* silver cadmium phosphide Ag2Cd3P10 (R3m), H_i defect: HSE06 hybrid DFT (-1/+1) transition level above the valence band 1.11 eV, (-1/+1) transition level below the conduction band 0.41 eV